Crystal & Symmetry & Functional & Result \\
\hline
Li3Ga2AlO6 & C2/m & MACE-MPA-0+D3(BJ) (machine-learned potential) & cell volume V 205.3 Å³; number of formula units Z 2 \\
HfSi$_3$ & Pmma, No. 51 & r²SCAN & cell volume V 277.9 Å³; number of formula units Z 4; volume per atom 17.37 Å³ \\